Task: estimate the r2SCAN+rVV10 with HSE06 band edges result for a sulfur antisite on the germanium site in Ge2SiS4 (No. 14) (site 4e at 0.03 0.17 0.28, in the growth that favours it most).
Answer: formation energy (charge +2, Fermi level at VBM) 1.13 eV, formation energy (charge +1, Fermi level at VBM) 1.67 eV, formation energy (charge 0, Fermi level at VBM) 1.94 eV, formation energy (charge -1, Fermi level at VBM) 3.51 eV and formation energy (charge -2, Fermi level at VBM) 4.77 eV

Task: estimate the DFT-r2SCAN result for Mg(ClO4)2 (No. 14).
Answer: hole band mass in a direction inclined at 3° to [001] 4.8 m_e, hole effective mass along the b axis 5.0 m_e and hole eff. mass (3° from bc-plane normal) 35 m_e

Task: estimate the DFT-r2SCAN result for LaNi3Al2 (No. 191).
Answer: spectral width of the hyperbolic regime 0.00 eV and mean interband ε″ (800–2500 nm) 31

Task: estimate the r2SCAN+rVV10 shifted to the HSE06 gap result for Cs2Cu2US4 (C2/m).
Answer: computed absorption edge offset above Eg 0.15 eV, direct absorption edge (α = 10 μm⁻¹) 2.63 eV, direct contribution to the absorption coefficient at 589 nm 0.25 per μm and maximum theoretical PV efficiency for a 0.5-micrometer-thick absorber (direct absorption only) 19.2 %

Q: What does DFT (LDA) give for ZnIn2SnN4 (No. 121)?
A: The minimum optical phonon frequency ω_min at the Γ point (imaginary modes negative) is 123.3 1/cm.

Task: estimate the DFT-r2SCAN result for Sb4Te3SeBr4 (No. 156).
Answer: harmonic mean of the directional hole effective masses 0.850 m_e

Q: What does DFT-r2SCAN give for Mn4SnS8 (No. 166)?
A: The DOS at the Fermi level is 0.45 per eV per atom.

Task: estimate the r2SCAN+rVV10 result for P213 RuGe(110) on Aea2 Si2CN4(100).
Answer: work of separation (WoS) 1.31 J/m2, shortest distance across the interface 1.94 Å and interface dipole Δ -0.17 eV

Task: estimate the DFT-r2SCAN result for iridium-193 Mössbauer spectra of NiRh4Ir5 (No. 123).
Answer: site-averaged isomer shift δIS (rel. to Ir metal) 0.47 mm/s

Q: What does r2SCAN+rVV10 give for CuAsO2 (No. 2)?
A: The energy above the convex hull is 117 meV/atom, the E_coh per atom is 4.12 eV/atom and the density is 5.19 g/cm^3.

Q: What does r2SCAN+rVV10 shifted to the HSE06 gap give for Li2Hf(OH)6 (No. 148)?
A: The direct absorption edge (α = 1 μm⁻¹) is 7.29 eV, the computed absorption edge offset above Eg is 0.01 eV, the direct absorption edge (α = 10 μm⁻¹) is 7.83 eV, the direct contribution to the absorption coefficient at 589 nm is 0.00 per μm and the maximum theoretical PV efficiency for a 0.5-micrometer-thick absorber (direct absorption only) is 0.0 %.

Task: estimate the DFT-r2SCAN result for Sr2GaTcO6 (No. 225).
Answer: highest O NQR frequency 1.23 MHz

Q: What does DFT-r2SCAN give for AgTi4Se8 (No. 166)?
A: The rigidity modulus is 15.8 GPa, the E is 41.7 GPa, the Poisson ratio is 0.32, the density is 5.06 g/cm^3, the bulk modulus under hydrostatic loading is 33.5 GPa and the A^U is 8.7.

Q: What does DFT-r2SCAN give for Cu2TiSn (No. 59)?
A: The reflectance at 450 nm is 40 %, the reflectance at 550 nm is 43 %, the reflectance at 633 nm is 49 % and the reflectance at 650 nm is 50 %.

Task: estimate the PBEsol+DMFT at 600 K result for Cu11V4O16 (No. 115) (double counting: following, bands: pbesol, kelvin: 600).
Answer: smaller of the magnetic-ion shares of the valence and conduction band edge states in DMFT, taken as 0 when no gap exists or a wide band sets it 0.00 % and quasi-particle weight from dynamical mean-field theory 1

Task: estimate the r2SCAN+rVV10 result for C13H12CrO5 (No. 2).
Answer: electron effective mass 8.50 m_e

Q: What does DFT-PBEsol give for RhCdIn (No. 74)?
A: The bulk modulus is 109 GPa.

Q: What does DFT-PBEsol give for BaGeP2S8 (No. 12)?
A: The density of states within about 0.4 eV of the Fermi energy is 0.174 states/eV per atom.

Q: What does r2SCAN+U give for CuMn2WO6 (P1)?
A: The rigidity modulus is 45 GPa and the E is 122 GPa.

Q: What does r2SCAN+rVV10 give for WMoTe2S2 (No. 187) (at 300 K)?
A: The lattice thermal conductivity along the a axis is 56 W m⁻¹ K⁻¹, the phonon thermal conductivity along b is 56 W m⁻¹ K⁻¹ and the lattice thermal conductivity along [001] is 1.4 W m⁻¹ K⁻¹.

Task: estimate the SCAN+rVV10 result for the (001) surface of BaCuBSe3 (C2/m) (14.1 Å film).
Answer: VBM depth below vacuum 4.49 eV

Task: estimate the DFT-r2SCAN result for Zr2Ni4AlSb (No. 164).
Answer: reflectance at 450 nm 50 %, reflectance at 550 nm 49 %, reflectance at 633 nm 46 % and reflectance at 650 nm 45 %

Task: estimate the r2SCAN+U result for K2TlPu3O12 (No. 166).
Answer: net magnetization 0.06 Bohr magnetons per atom

Task: estimate the DFT-r2SCAN result for SrZrN2 (No. 166).
Answer: density 5.89 g/cm^3, energy relative to competing phases -85 meV/atom and E_coh per atom 5.83 eV/atom

Q: What does DFT-HSE06 give for C4H6CaN6O8P2 (No. 14)?
A: The computed direct gap Eg^dir is 6.62 eV and the computed band gap with SOC is 6.58 eV.

Q: What does r2SCAN and r2SCAN+rVV10 give for AgInAl4Se8 (C2)?
A: The static relative permittivity is 8.8.

Task: estimate the r2SCAN+rVV10 result for Ba2PdAsH (No. 11).
Answer: EFG Vzz (As) -8.36 ×10²¹ V/m², asymmetry parameter η of the As EFG tensor 0.29, absolute value of the nuclear quadrupole coupling constant of arsenic 62.9 MHz, highest As NQR frequency 31.9 MHz, EFG Vzz (H) 0.76 ×10²¹ V/m² and asymmetry parameter η of the H EFG tensor 0.09

Q: What does r2SCAN with HSE06 band edges give for an indium monovacancy in In6TeO12 (No. 148) (remark: further charges may be stable)?
A: The unpaired-spin count for q = +3 is 0.00, the unpaired-spin count for q = +2 is 1, the unpaired-spin count for q = +1 is 0.00, the unpaired-spin count for q = 0 is 1, the unpaired-spin count for q = -2 is 1 and the unpaired-spin count for q = -3 is 0.00.

Task: estimate the DFT-r2SCAN result for YScMg2 (No. 123).
Answer: elastic tensor component C11 56.1 GPa, elastic tensor component C12 45.6 GPa, elastic tensor component C13 44.0 GPa, elastic tensor component C33 54.9 GPa, elastic tensor component C44 50.0 GPa and elastic tensor component C66 52.4 GPa

Task: estimate the r2SCAN+U result for LaNi2NO5 (No. 2).
Answer: max. atomic moment 1.66 μ_B and FM stabilisation energy against the most favourable competing order -104 meV per magnetic atom

Q: What does DFT-r2SCAN give for CoPdAl2 (No. 123)?
A: The DOS at the Fermi level is 0.26 per eV per atom.

Q: What does DFT-r2SCAN give for ordered AlP0.8As0.2 (No. 44) (at 4 GPa)?
A: The cell volume per atom is 20.1 Å^3/atom.